Calculated properties

r²SCAN+rVV10 run on Ag2SbTe2 in Pm, #6 finished: d_NN(Ag–Sb) = 2.78 Å, d_NN(Ag–Te) = 2.79 Å
DFT-r2SCAN run on MnAu6 in P4/mmm finished: distance between nearest gold atoms = 2.82 Å, d_NN(Mn–Au) = 2.82 Å
DFT-r2SCAN run on BaRhCuSb2 in P4/nmm, #129 finished: d_NN(Rh–Sb) = 2.67 Å, d_NN(Cu–Sb) = 2.70 Å, d_NN(Ba–Rh) = 3.52 Å
DFT-r2SCAN run on WPt12Cu3 in P4/mmm finished: d_NN(Pt–Cu) = 2.71 Å, distance between nearest platinum atoms = 2.73 Å, d_NN(W–Pt) = 2.74 Å
DFT-r2SCAN run on Ti5MnSb2 in I4/mcm, #140 finished: distance between nearest manganese atoms = 2.58 Å, distance between nearest titanium atoms = 2.58 Å, d_NN(Ti–Mn) = 2.63 Å, d_NN(Ti–Sb) = 2.74 Å
DFT-r2SCAN run on Ba2MgAu3 in Fmmm finished: d_NN(Mg–Au) = 2.66 Å, d_NN(Ba–Au) = 3.51 Å
DFT-r2SCAN run on Sc3Zr2S8 in C2/m, #12 finished: d_NN(Zr–S) = 2.47 Å, d_NN(Sc–S) = 2.52 Å
DFT-r2SCAN run on Y2AlSiC in P21/m, #11 finished: d_NN(Al–C) = 1.93 Å, d_NN(Y–C) = 2.37 Å, d_NN(Al–Si) = 2.42 Å